Calculated properties

[PBEsol] Nb4C3Si MAX phase: volume of the conventional unit cell = 196.5 Å³, number of formula units Z = 2